C9H13N3OSSn (space group P2_1) / r2SCAN+rVV10 / hole mass (along b): 2.1 m_e / hole mass (at 5° from [101]): 28 m_e
Y7AuSe5 (space group Cmcm) / r2SCAN+rVV10 / states at the Fermi level: 0.53 per eV per atom
CdAg2I2Br2 (space group Pmn2_1) / r2SCAN+rVV10 / energy above hull: 77 meV/atom / cohesive energy: 2.46 eV/atom / density: 5.21 g/cm³ / formation energy with spin-orbit coupling: -0.516 eV/atom
PtRu3 (space group Pm-3m) / r2SCAN meta-GGA / shear modulus: 203 GPa / Young's modulus: 504 GPa
SiSe2 (space group P-3m1) / HSE06+D3 / calculated least direct gap: 1.90 eV / density: 5.11 g/cm³ / energy above competing phases: 53 meV/atom; vs experiment: SiSe2 (phase not stated): density = 3.665 g/cm³
CuAgSr2O4 (space group P4/mmm) / r2SCAN meta-GGA / rms displacement along one axis at 0 K (Ag): 0.038 Å / rms displacement along one axis at 0 K (Sr): 0.039 Å / rms displacement along one axis at 0 K (Cu): 0.038 Å / rms displacement along one axis at 0 K (O): 0.062 Å
AmBa2S6 (space group P4_2/nmc) / r2SCAN+rVV10 / electron density of states mass: 7.3 m_e / effective density of conduction states at 300 K: 4.9e+20 per cm³ / distance to the next conduction band of its spin: 0.00 eV / distance to the conduction bottom of the other spin: 1.26 eV / hole mass: 1.1 m_e / hole density of states mass: 2.5 m_e
Ga3IrTi2 (space group R-3m) / PET-OMat-S (machine-learned potential) / lowest optical phonon at the zone centre (negative if imaginary): 36.61 cm⁻¹
In2ZnRh4Fe (space group P4/mmm) / r2SCAN meta-GGA / lattice constant a: 4.386 Å / lattice constant c: 6.198 Å
MnCrYSi2 (space group I-4m2) / r2SCAN meta-GGA / nearest neighbours (Si–Si): 2.38 Å / nearest neighbours (Cr–Si): 2.46 Å / nearest neighbours (Mn–Si): 2.46 Å / nearest neighbours (Y–Si): 3.08 Å
C10H10N2S6Zn (space group C2/c), oxygen atom occupying a nitrogen lattice site (ON) / r2SCAN+rVV10 with HSE06 band edges / unpaired electrons (charge +1): 0.00 / unpaired electrons (charge 0): 1 / unpaired electrons (charge -1): 0.00
Pd3SrSi (space group Imma) / r2SCAN meta-GGA / wavelength (dip in reflectance): 740 nm / reflectance (dip in reflectance): 45 %
TiMnCuS4 (space group Imma), (011)-oriented surface / r2SCAN meta-GGA / surface energy: 0.60 J/m²
Ba2H3Br (space group P-3m1), holes / r2SCAN + SOC / Seebeck coefficient at 900 K (doping 1e+18 per cm³): 595 μV/K / Seebeck coefficient at 900 K (doping 1e+19 per cm³): 396 μV/K / Seebeck coefficient at 900 K (doping 1e+20 per cm³): 200 μV/K / Seebeck coefficient at 900 K (doping 1e+21 per cm³): 40 μV/K
Al3ScC3 (space group P6_3/mmc), nitrogen atom occupying a carbon lattice site (NC), 2d (1/3, 2/3, z) with z = 0.75, growth limit where the defect's ΔHf is lowest / r2SCAN with HSE06 band edges (remark: further charges may be stable) / formation energy with Fermi level at valence band top (charge +1): -0.31 eV / formation energy with Fermi level at valence band top (charge 0): 0.43 eV
InAgP2Se6 (space group P-31c) / r2SCAN+rVV10 / exfoliation energy: 17.2 meV/Å² / exfoliation energy: 63 meV/atom / layer ionisation energy: 5.61 eV / layer electron affinity: 4.28 eV
Gd2TiO5 (space group Pnma) / r2SCAN meta-GGA / other spins edge below the valence band top: 0.11 eV / other spins edge above the conduction band bottom: 0.00 eV
Pb0.867Rh0.133Se (space group Fm-3m), random alloy / r2SCAN+rVV10 (remark: The cell didn't keep the structure that is given, since its atoms moved up to 1.2 Å from their sites, so its values are those of a distorted form) / mean lengths of the given structures bonds (Pb–Se): 3.09 Å / mean lengths of the given structures bonds (Rh–Se): 2.72 Å
ThNa2As2 (space group P-3m1), +2.4% (11-20) biaxial strain / vdW-DF-cx / lowest optical phonon at the zone centre (negative if imaginary): 97.46 cm⁻¹
Ti6C5 (space group C2/m) / r2SCAN meta-GGA / volume: 11.1 Å³ per atom
cubic CdSe(110)/pyrochlore Ca2Ta2O7(110) stack / r2SCAN+rVV10 / work of separation: 0.36 J/m² / shortest distance across: 2.28 Å / interface dipole: 0.26 eV
SnPuBr6 (space group C2/m) / r2SCAN+rVV10 / energy above hull: 82 meV/atom / cohesive energy: 3.28 eV/atom / density: 5.08 g/cm³ / formation energy with spin-orbit coupling: -1.281 eV/atom
quartz (SiO2) (space group P3_221), defect pair of an oxygen monovacancy and a carbon atom occupying an oxygen lattice site (VO–CO) / r2SCAN meta-GGA (remark: C_O–v_O(-1) has rearranged away from the named sites; C_O–v_O(-2) has rearranged away from the named sites) / transition level above valence band (-1/-2): 5.46 eV
Ga8Ir3Lu3 (space group Immm) / r2SCAN meta-GGA / mean interband ε2 from 800 to 2500 nm: 32